Simulation summary

When In2Te3 [Imm2, no. 44] is calculated with r²SCAN (remark: of the electrons alone, at long wavelengths), the optical refractive index is 2.95 and the birefringence magnitude is 0.0175. We ran revPBE on rock-salt KBr [Fm-3m] (remark: of the electrons alone, at long wavelengths) and found that its optical refractive index is 1.54 and its birefringence magnitude is 0.000. Experimentally, it has a refractive index of 1.5898 (at 404.656 nm, 295.15 K).